- iron aluminate spinel: PBEsol unit cell volume 537.1 Å³, number of atoms in the cell 56
- LaPbAlNbO$_6$ in F$\bar{4}$3m, #216: r2SCAN unit cell volume (Z = 4) 483.5 Å³
- GeSi$_7$ in Pm, #6: PBEsol unit cell volume 162.5 Å³, number of formula units Z 1, volume per atom 20.32 Å³
- Ca2Al2O5 in Ima2: r2SCAN unit cell volume 405.4 Å³, number of atoms in the cell 36